DFT results

Sr2Co(BO3)2 in C2/m, monoclinic; a learned potential, harmonic, at constant volume, on a structure that the potential relaxed and DFT didn't; constant-volume heat capacity C_V at 298 K (MLIP, harmonic approximation): 187 J/(mol K)
NiV2O5 in C2/c, monoclinic; PET-OMat, harmonic, at constant volume, on a structure that the potential relaxed and DFT didn't; constant-volume heat capacity C_V at 298 K (MLIP, harmonic approximation): 149.6 J/(mol K)
SiNCl in Pca21, orthorhombic, element: N; a learned potential, harmonic, at constant volume, without any electrons' part, on a structure that the potential relaxed and DFT didn't; constant-volume heat capacity C_V at 298 K (MLIP, harmonic approximation): 48.9 J/(mol K)
BF3 in P63/m, hexagonal; a learned potential, harmonic, at constant volume, without any electrons' part, on a structure that the potential relaxed and DFT didn't; constant-volume heat capacity C_V at 298 K (MLIP, harmonic approximation): 66.4 J/(mol K)